[r²SCAN] Ag₃Er₃Sb₄ (I4̄3d): heat of formation = -0.67 eV atom⁻¹
[GGA-PBEsol] Rh2IrPt4Cu2 (Immm), wavelength: 633, thickness: 10: chroma = 4, solar absorptance αs (flat surface) = 23 %, daylight transmittance at a film thickness of 10 nm = 14 %, width of the spectral range with hyperbolic behavior = 0.00 eV, reflectance difference between polarizations at 633 nm = 1 points, mean absorption cross section per unit volume of a small sphere in water at wavelengths from 400 to 700 nm = 10.1 μm² per μm³
[r2SCANh] CrAs₂O₇ (P2₁): magnetization M = 0.20 μ_B/atom
[GFN1-xTB (tight binding)] TaW₇ (P4̄m2): lowest optical phonon frequency at Γ (imaginary shown as negative) = 28.32 cm⁻¹